Calculations on anatase TiO2 (I41/amd, no. 141) with GGA-PBEsol yield a unit-cell volume (12 atoms) of 136.2 Å³ and a volume per atom of 11.35 Å³.

Calculations on Ge1 Ni1 V1 (Pnma, no. 62) with r²SCAN yield a unit-cell volume of 153.8 Å³ and a number of atoms in the cell of 12.

Calculations on B2 Ga1 Mn2 (Cmmm, no. 65) with r²SCAN yield a unit-cell volume (10 atoms) of 99.50 Å³.

With BLYP, we obtain for ordered Hg0.5Mg0.5S (P3m1, no. 156) a unit-cell volume of 107.1 Å³ and a number of atoms in the cell of 4.